First-principles data

Crystal & Symmetry & Functional & Remark & Result \\
\hline
Mn$_5$Zn$_6$Ge$_3$N$_{14}$ & P3, no. 143 & r²SCAN & - & lowest optical vibration at Γ 100 cm⁻¹; highest vibration at Γ, without the longitudinal shift 758 cm⁻¹ \\
CuTmB$_5$O$_{10}$ & Ibam, no. 72 & r²SCAN+U & - & other spins edge below the valence band top 0.15 eV; other spins edge above the conduction band bottom 3.02 eV \\
VSe$_2$F$_5$ & P$\bar{1}$, no. 2 & r²SCAN+U+rVV10 & - & field gradient Vzz (V) -2.93 ×10²¹ V/m²; field gradient's asymmetry (V) 0.19; quadrupole coupling size (V) 3.68 MHz; highest NQR line (V) 0.786 MHz; field gradient Vzz (Se) -37.7 ×10²¹ V/m²; field gradient's asymmetry (Se) 0.58 \\
ordered Hf$_{0.5}$Ti$_{0.5}$NbO$_3$N & P$\bar{1}$, no. 2 & r²SCAN & - & electronic permittivity by r2SCAN 7.27 \\
Sc$_2$CeCs$_3$S$_6$ & C2/m, no. 12 & r²SCAN+rVV10 & - & magnetisation 0.035 T \\
P-42m AgIn5Se8(001) on F-43m InP(100) & - & r²SCAN+rVV10 & - & work of separation 0.874 J/m²; shortest distance across 2.40 Å; interface dipole -0.429 eV \\
AuKAsS$_3$ & C2/m, no. 12 & r²SCAN+rVV10 shifted to the HSE06 gap & - & calculated onset above band gap 0.48 eV; onset of direct absorption at 10 per μm 2.67 eV; direct absorption at 589 nm 0.00 per μm; efficiency of an ideal solar cell 0.5 μm thick by direct absorption 12.8 % \\
Mo2ZrTiSi4 & Pm & PBEsol & - & formation energy -0.57 eV per atom \\
SnY$_8$Sb$_3$Te$_4$ & R$\bar{3}$m, no. 166 & r²SCAN+rVV10 & - & states at Fermi level with spin-orbit coupling 0.35 per eV per atom \\
HfNa$_8$P$_4$ & Fd$\bar{3}$m, no. 227 & HSE06 & - & calculated least direct gap 2.08 eV; calculated band gap with spin-orbit coupling 2.07 eV; calculated least direct gap with spin-orbit coupling 2.07 eV \\
GaCo$_3$Sc$_2$ & P6$_3$/mmc, no. 194 & HISS & doubtful: it relaxed to a cell whose proportions differ from the given one's by over 8% & calculated band gap 0.00 eV \\
AlAuNb & I4mm, no. 107 & PET-OMAD-S (machine-learned potential) & - & lowest optical phonon at the zone centre (negative if imaginary) 105.8 cm⁻¹ \\